Simulation summary

TlYCo2Cl8 (thallium yttrium cobalt chloride) (R-3, #148) | r2SCAN+U+rVV10 | m*_DOS (electrons) 29 m_0 | N_c at 300 K 4e+21 cm^-3 | energy separation to the next conduction band of the same spin 0.17 eV | m_h 7.9 m_0 | m*_DOS,h 12 m_0 | effective DOS N_v (T = 300 K) 1e+21 cm^-3
vertical BiTeI/WSeS heterostructure of monolayers | r2SCAN+rVV10 | interfacial binding energy (E_b) 13.5 meV/Å² | separation between the two sheets 3.52 Å | dipole-induced potential step at the interface -0.0291 eV